## 4H-Si (space group P63/mmc)
TPSS results
unit-cell volume (8 atoms): 161.8 Å³

## ZrVGe (space group P4/nmm)
PET-OMat-S (machine-learned potential) results
unit-cell volume: 102.1 Å³
number of formula units Z: 2

## zinc-blende InAs (space group F-43m)
r²SCAN results
volume of the conventional unit cell: 227.8 Å³
number of atoms in the cell: 8

## Co2MoTaTi2 (space group Fmm2, no. 42)
GAM results
cell volume V (24 atoms): 351.5 Å³
volume per atom: 14.65 Å³